Simulation summary

crystal	symmetry	system	method	remark	orientationally averaged κ_ph at T = 300 K from the BTE with a machine-learned force field and an artificial mass for one element [W/(m K)]	maximum directional κ_lat at T = 300 K from the phonon BTE with an ML potential and an artificial mass for one element [W/(m K)]	lowest directional κ_L at 300 K from the phonon Boltzmann transport equation using a machine-learning interatomic potential, with one element's mass modified [W/(m K)]	κ_lat anisotropy (max/min) at 300 K from the phonon BTE using an ML potential, with mass substitution on one element	average κ_L at 300 K without isotope scattering (MLIP, BTE, one element's mass altered) [W/(m K)]	a-axis phonon thermal conductivity κ_ph at T = 300 K (Boltzmann transport, machine-learned force field, one element's mass artificially changed) [W/(m K)]
Mn2AlHfSiN5	#4	temperature: 300, grain: 20, mass of: Hf, mass: 40.0	Boltzmann equation in PET-OMat, on a structure that the potential relaxed and DFT didn't, with Hf's mass set to 40	without scattering by spins	13.43	14.62	11.73	1.25	13.45	14.48